* LiF (space group Immm): r2SCAN+rVV10 ρ_calc 2.29 g/cm3, formation energy with respect to competing phases 61 meV/atom, cohesive energy per atom 4.39 eV atom⁻¹ [measured: LiF (Fm-3m): cohesive energy 854.33 kJ/mol (standard enthalpy of atomisation at 298 K); LiF (halite type, Fm-3m): density 2.638 g/cm³ (X-ray density)]
* LiCaAl (space group Pnma): DFT-r2SCAN ρ_calc 1.79 g/cm3, formation energy with respect to competing phases 20 meV/atom, cohesive energy per atom 2.60 eV atom⁻¹, density of states at the Fermi energy 0.28 per eV per atom
* monoclinic TcLa2O5 (space group P21/m): DFT-r2SCAN ρ_calc 5.70 g/cm3, cohesive energy per atom 6.36 eV atom⁻¹
* rhombohedral Pb3Te2I2 (space group R-3m): r2SCAN+rVV10 ρ_calc 7.12 g/cm3, formation energy with respect to competing phases 6 meV/atom, cohesive energy per atom 3.05 eV atom⁻¹
* orthorhombic OsNaK2O6 (space group Fmm2): DFT-r2SCAN ρ_calc 4.43 g/cm3, formation energy with respect to competing phases 34 meV/atom, cohesive energy per atom 4.22 eV atom⁻¹
* monoclinic Ca(OH)2·H2O (space group P21/m): r2SCAN+rVV10 ρ_calc 2.05 g/cm3, formation energy with respect to competing phases 1 meV/atom, cohesive energy per atom 4.19 eV atom⁻¹
* hexagonal Os3Re4B3 (space group P63mc): DFT-r2SCAN ρ_calc 18.97 g/cm3, cohesive energy per atom 7.41 eV atom⁻¹, density of states at the Fermi energy 0.58 per eV per atom
* hexagonal ZrHf2S (space group P-6m2): DFT-r2SCAN ρ_calc 9.72 g/cm3, formation energy with respect to competing phases 97 meV/atom, cohesive energy per atom 6.17 eV atom⁻¹, density of states at the Fermi energy 0.41 per eV per atom
* rhombohedral SnCuNi3Tb (space group R3m): DFT-r2SCAN ρ_calc 9.81 g/cm3, formation energy with respect to competing phases 49 meV/atom, density of states at the Fermi energy 0.66 per eV per atom
* orthorhombic HfKF5 (space group C2221): r2SCAN+rVV10 ρ_calc 4.10 g/cm3, cohesive energy per atom 5.55 eV atom⁻¹
* hexagonal Al9Ni2Hf4Lu4 (space group P-6m2): DFT-r2SCAN ρ_calc 8.54 g/cm3, formation energy with respect to competing phases 33 meV/atom, cohesive energy per atom 4.95 eV atom⁻¹, density of states at the Fermi energy 0.70 per eV per atom
* ThNF (space group R-3m): DFT-r2SCAN ρ_calc 9.34 g/cm3, formation energy with respect to competing phases -121 meV/atom, cohesive energy per atom 7.00 eV atom⁻¹
* cubic Pd3Eu (space group Pm-3m): DFT-PBE ρ_calc 10.67 g/cm3, formation energy with respect to competing phases 14 meV/atom, cohesive energy per atom 3.83 eV atom⁻¹, density of states at the Fermi energy 2.18 per eV per atom
* monoclinic Ag2Cs2F9 (space group C2/m): DFT-r2SCAN ρ_calc 3.65 g/cm3, cohesive energy per atom 2.90 eV atom⁻¹
* rhombohedral OsSc2B (space group R-3m): DFT-r2SCAN ρ_calc 7.70 g/cm3, cohesive energy per atom 5.56 eV atom⁻¹, density of states at the Fermi energy 0.41 per eV per atom
* perovskite CeSrO3: DFT-PBE ρ_calc 5.64 g/cm3, formation energy with respect to competing phases 10 meV/atom, cohesive energy per atom 6.24 eV atom⁻¹ [measured: density 5.854 g/cm³ (perovskite, from unit-cell volume)]
* trigonal InLiCs2F6 (space group P-3m1): DFT-r2SCAN ρ_calc 4.53 g/cm3, formation energy with respect to competing phases 36 meV/atom, cohesive energy per atom 4.05 eV atom⁻¹
* tetragonal Se4S4Cl8 (space group I4): r2SCAN+D4 ρ_calc 2.36 g/cm3, formation energy with respect to competing phases 252 meV/atom
* tetragonal PtCaAs (space group I41md): DFT-r2SCAN ρ_calc 8.00 g/cm3, cohesive energy per atom 4.69 eV atom⁻¹, density of states at the Fermi energy 0.35 per eV per atom
* rhombohedral UHg2O4 (space group R-3m): r2SCAN+rVV10 ρ_calc 10.44 g/cm3, cohesive energy per atom 4.68 eV atom⁻¹
* monoclinic OsLiCs2O6 (space group Cm): DFT-r2SCAN ρ_calc 5.16 g/cm3, cohesive energy per atom 4.23 eV atom⁻¹
* tetragonal ordered Hg0.5Zn0.5Cl2 (space group I-4): r2SCAN+rVV10 ρ_calc 4.30 g/cm3, formation energy with respect to competing phases 44 meV/atom, cohesive energy per atom 2.37 eV atom⁻¹
* hexagonal ordered Cs0.5Rb0.5Au (space group P-62m): DFT-PBE ρ_calc 5.54 g/cm3, formation energy with respect to competing phases 27 meV/atom, cohesive energy per atom 2.18 eV atom⁻¹
* tetragonal Rh2Mg2U (space group I4/mmm): DFT-r2SCAN ρ_calc 8.99 g/cm3, formation energy with respect to competing phases 52 meV/atom, cohesive energy per atom 4.43 eV atom⁻¹, density of states at the Fermi energy 0.51 per eV per atom
* monoclinic Cr4Na3O12 (space group C2): r2SCAN+U ρ_calc 2.84 g/cm3, formation energy with respect to competing phases 32 meV/atom
* tetragonal Zr3O4TeS (space group I4mm): r2SCAN+rVV10 ρ_calc 6.04 g/cm3, formation energy with respect to competing phases 66 meV/atom, cohesive energy per atom 6.84 eV atom⁻¹
* 1H-AlCaSi: r2SCAN+rVV10 ρ_calc 2.38 g/cm3, formation energy with respect to competing phases -3 meV/atom, cohesive energy per atom 4.04 eV atom⁻¹, density of states at the Fermi energy 0.32 per eV per atom
* hexagonal Al3RuCe2 (space group P63/mmc): DFT-r2SCAN ρ_calc 6.43 g/cm3, formation energy with respect to competing phases 23 meV/atom, cohesive energy per atom 4.74 eV atom⁻¹, density of states at the Fermi energy 0.81 per eV per atom
* trigonal GeB2O3F2 (space group P31m): DFT-r2SCAN ρ_calc 3.77 g/cm3, formation energy with respect to competing phases -11 meV/atom, cohesive energy per atom 5.74 eV atom⁻¹
* tetragonal PaScF8 (space group P-42c): r2SCAN+rVV10 ρ_calc 6.06 g/cm3, formation energy with respect to competing phases -25 meV/atom, cohesive energy per atom 5.95 eV atom⁻¹
* orthorhombic BiPb2OF5 (space group Imm2): DFT-PBEsol ρ_calc 8.19 g/cm3
* VMo3O6 (space group Pc): DFT-r2SCAN ρ_calc 6.83 g/cm3, formation energy with respect to competing phases 57 meV/atom, cohesive energy per atom 5.89 eV atom⁻¹, density of states at the Fermi energy 0.05 per eV per atom